formula & symmetry & case & method & result \\
\hline
(010)-oriented P$_{2}$Se$_{2}$O$_{9}$ surface & Cc & terminated by O (out of SeO$_{2}$), with SeO (out of SeO$_{2}$) and PO beneath, from the bulk band edges & DFT-r2SCAN & surface ionization energy 8.72 eV \\
Sc-Pt-Cu compound ScPt$_{2}$Cu & I4/mmm & - & DFT-r2SCAN & states at the Fermi level per eV per atom of its element (Sc 3d) 0.38; states at the Fermi level per eV per atom of its element (Pt 5d) 0.17; states at the Fermi level per eV per atom of its element (Cu 3d) 0.067 \\
La4N2S3 & Pnnm & at 600 K & DFT-r2SCAN & lattice thermal conductivity within one 100 nm grain (a) 0.94 W/(m K); lattice thermal conductivity within one 100 nm grain (b) 1.0 W/(m K); lattice thermal conductivity within one 100 nm grain (c) 2.6 W/(m K) \\
Zr$_{3}$TiC$_{2}$Pb$_{2}$ & P3m1 & - & DFT-HSE06 & elastic constant C33 247.2 GPa; elastic constant C44 82.32 GPa; Poisson's ratio (Hill average) 0.237; longitudinal speed of sound in a polycrystal 5.246 km/s; transverse speed of sound in a polycrystal 3.080 km/s; elastic Debye temperature 390.6 K \\